- cubic caesium germanium iodide: r2SCAN meta-GGA (remark: doubtful: differences from other cells or methods may come from unequal k-meshes, smearings or other settings) volume of the conventional unit cell (Z = 1) 211.8 Å³, volume per atom 42.36 Å³
- hexagonal Ti2CP [P63/mmc]: r2SCAN meta-GGA volume of the conventional unit cell 100.9 Å³, number of atoms in the cell 8, volume per atom 12.61 Å³
- trigonal SbSeCl [P3m1]: HSE06+D3 volume of the conventional unit cell 85.63 Å³, number of atoms in the cell 3
- monoclinic Ni4Si3Ge [Pm]: DFT (PBE) volume of the conventional unit cell 100.8 Å³, number of formula units Z 1, volume per atom 12.60 Å³
- tetragonal MgNi2P2 [I4/mmm]: optPBE-vdW volume of the conventional unit cell 136.5 Å³, number of formula units Z 2
- AgScSe2 [I-42d]: r2SCAN meta-GGA volume of the conventional unit cell (Z = 4) 442.4 Å³
- BeIn2S4 [I-42m]: r2SCAN meta-GGA volume of the conventional unit cell 319.9 Å³, number of formula units Z 2
- orthorhombic TiPdSi [F222]: revPBE volume of the conventional unit cell (24 atoms) 371.6 Å³
- hexagonal RbBaSb [P63/mmc]: r2SCAN meta-GGA volume of the conventional unit cell 243.5 Å³, number of formula units Z 2
- Sr4V4O11 [Pm]: HSE06 hybrid DFT volume of the conventional unit cell 235.6 Å³, number of atoms in the cell 19
- orthorhombic HoPt2Ge [Pnma]: DFT (PBE) volume of the conventional unit cell 294.6 Å³, number of atoms in the cell 16
- Ba8Bi8AtCl39 [P2]: HSEsol volume of the conventional unit cell (56 atoms) 2028 Å³
- orthorhombic Pb2YF7 [Immm]: DFT (PBE) volume of the conventional unit cell (Z = 2) 298.6 Å³, volume per atom 14.93 Å³
- cubic CoCr2Se4 [Fd-3m]: r2SCAN meta-GGA volume of the conventional unit cell (56 atoms) 1142 Å³, volume per atom 20.39 Å³
- beta-cristobalite silicon(IV) oxide [I-42d]: PET-OMAD-S+D3(BJ) (machine-learned potential) volume of the conventional unit cell 173.2 Å³, number of formula units Z 4
- Ni2AuTe6 [P-31m]: r2SCAN meta-GGA volume of the conventional unit cell (9 atoms) 218.9 Å³